Computed values

With r2SCAN+U, we obtain for CoAcSr2O5 (No. 140) an average spin moment ms per Co site including the moments it induces of 4 μ_B.